Crystal & Space group & Case & Theory & Remark & Result \\
\hline
Cs$_3$Ac$_2$NpTe$_6$ & C2/m, No. 12 & - & r2SCAN+rVV10 & - & n(Np 5f) per atom summed over filled states 4.2; normalized first moment of the occupied Np 5f projected density of states about the VBM -0.44 eV; n(Te 5s) per atom summed over filled states 1.7; normalized first moment of the occupied Te 5s projected density of states about the VBM -10.26 eV; n(Te 5p) per atom summed over filled states 4.7; normalized first moment of the occupied Te 5p projected density of states about the VBM -1.75 eV \\
BaSnSi3O9 & P-6c2, hexagonal & - & r2SCAN meta-GGA & - & n(Si 3p) per atom summed over filled states 0.9; normalized first moment of the occupied Si 3p projected density of states about the VBM -4.33 eV; n(O 2p) per atom summed over filled states 5.2; normalized first moment of the occupied O 2p projected density of states about the VBM -2.56 eV \\
SrAgSCl & P4/nmm & +2.4% uniaxial strain along [001] & DFT (PBEsol) & doubtful & ε$_s$ 31.9 \\
MgZn4(Se2O4)(Se2O5)2(SeO3)2 & P1 & - & r2SCAN meta-GGA & - & average QTAIM charge of Mg 1.76 e; average QTAIM charge of Zn 1.42 e; average QTAIM charge of Se 1.95 e; average QTAIM charge of O -1.15 e \\
HfSn$_2$SSe$_5$ & P3m1, No. 156 & - & HSE06 hybrid DFT & - & calculated band gap E$_g$ 1.03 eV \\
CaCu$_6$Al$_6$ & Immm, No. 71 & - & r2SCAN meta-GGA & - & average QTAIM charge of Ca 1.28 e; average QTAIM charge of Cu -1.04 e; average QTAIM charge of Al 0.83 e \\
Ba$_3$Ta$_2$N$_5$F$_2$ & I4/mmm, No. 139 & - & r2SCAN meta-GGA & - & bulk modulus 106 GPa \\
VW$_2$B$_4$ & Immm, No. 71 & - & r2SCAN meta-GGA & - & mean V Bader volume 8.2 Å^3; mean W Bader volume 12.8 Å^3; mean B Bader volume 7.8 Å^3 \\
CaPd$_2$Sn$_2$ & C2/m, No. 12 & - & r2SCAN meta-GGA & - & average QTAIM charge of Ca 1.46 e; average QTAIM charge of Pd -0.82 e; average QTAIM charge of Sn 0.09 e \\
In2TiF6 & P-3m1 & - & HSE06+D3 & - & net magnetic moment μ 0.00 μB per atom \\
Ca$_2$Au$_7$Al$_3$ & P2/m, No. 10 & - & r2SCAN meta-GGA & - & elastic stiffness constant C$_{44}$ 30.0 GPa; elastic stiffness constant C$_{55}$ 34.3 GPa; elastic stiffness constant C$_{66}$ 41.2 GPa; elastic stiffness constant C$_{15}$ -5.3 GPa; elastic stiffness constant C$_{25}$ -2.2 GPa; elastic stiffness constant C$_{35}$ 3.8 GPa \\
chalcopyrite CuGaTe2 & I-42d & - & r2SCAN+rVV10 & - & average on-site force constant of Cu 73 N/m; average on-site force constant of Ga 126 N/m; average on-site force constant of Te 136 N/m \\
Ag2HgGeTe4 & I-4 & electrons & r2SCAN with spin–orbit coupling & The undoped crystal's own electrons and holes change the coefficient by 10 μV/K or more up to 10¹⁸ per cm³ at 300 K, up to 10¹⁹ at 600 K and up to 10²⁰ at 900 K, and the second set's often at heavier doping and lower temperature too. Those values hang on the gap, and on giving electrons and holes the same relaxation time. r2SCAN usually makes a gap too narrow. HSE06 gives these bands a gap of 0.33 eV & S (300 K, doping 1e+18 cm⁻³) -85 μV K⁻¹; S (300 K, doping 1e+19 cm⁻³) -72 μV K⁻¹; S (300 K, doping 1e+20 cm⁻³) -64 μV K⁻¹ \\
AgCd$_2$AlO$_4$ & I$\bar{4}$2m, No. 121 & N dopant on an O site, chemical potential limit: equilibrium with host decomposition phases & r2SCAN with HSE06 band edges & further charges may be stable & formation energy ΔE$_f$ with the Fermi level at the center of the bandgap 4.51 eV \\
ScSeAt & Pmmn & - & r2SCAN+rVV10 shifted to the HSE06 gap & - & n$_∞$ 2.60; high-frequency dielectric constant 6.74; refractive index n (λ = 589 nm) 2.98; Δn(λ → ∞) 0.174; birefringence at a wavelength of 589 nm 0.328; threshold energy for direct absorption of 1 per micrometer 2.30 eV \\
1L-GaSe supported on PdBi$_2$ & - & - & r2SCAN+rVV10 & - & unrelaxed work of adhesion 0.270 J/m²; interfacial separation d$_{int}$ 3.643 Å; contact work function 3.803 eV; vacuum level with the sheet relative to that without it 0.048 eV \\
Mg$_2$CdZn$_2$Se$_5$ & R3m, No. 160 & (0001) in-plane biaxial strain of +1.5% & PBEsol+D3(BJ) & - & E$_{strained}$ − E$_{unstrained}$ 3.163 meV per atom; mean in-plane stress (negative in compression) 1.361 GPa \\
CaNi$_2$In$_5$ & Immm, No. 71 & - & r2SCAN meta-GGA & - & electronic DOS at the Fermi energy 0.32 per eV per atom \\
Sc$_2$PbTiO$_6$ & R3, No. 146 & (0001) in-plane biaxial strain of +2.4% & r2SCAN meta-GGA & - & E$_{strained}$ − E$_{unstrained}$ 14.27 meV per atom; mean in-plane stress (negative in compression) 7.536 GPa \\
(001) BaZrO$_3$ surface & I4/mcm, No. 140 & top layer BaO, then ZrO$_2$ and, on the other side, top layer ZrO$_2$, then BaO & r2SCAN meta-GGA & - & average surface formation energy 1.17 J/m²; filled surface-state position with respect to the VB maximum 0.76 eV; mean direction-averaged surface stress (tensile positive) 1.9 N/m \\
uzonite (As$_4$S$_5$) & - & at 4 GPa & HSE06+D3(BJ) & - & calculated direct band gap 2.375 eV \\
KRu(PO4)2 & P-1 & - & r2SCAN meta-GGA & - & T$_N$ 52 K; mean-field critical temperature 213 K; paramagnetic Curie–Weiss temperature -287 K; bandwidth of the spin-wave dispersion 43 meV; speed of the fastest magnons 30 km s⁻¹ \\
Cu$_6$AuSn & P$\bar{6}$m2, No. 187 & - & r2SCAN meta-GGA & - & ρλ along the worst axis 13.9 ×10⁻¹⁶ Ω m² \\
ν-DyBO$_3$ & - & 300 K & r2SCAN meta-GGA & - & median MFP of heat-carrying phonons 21 nm; median heat-carrier speed 2.8 km s⁻¹; τ$_{median}$ of heat-conducting phonons 6.5 ps \\